Calculated properties

formula; method; remark; Schottky barrier height for electrons [eV]; Schottky barrier height for holes [eV]
cubic NbN(100)/cubic YN(100) interface; r2SCAN+rVV10 with HSE06 band edges; this method failed a lab check: a barrier's change between two metals on one substrate; -0.24; 1.31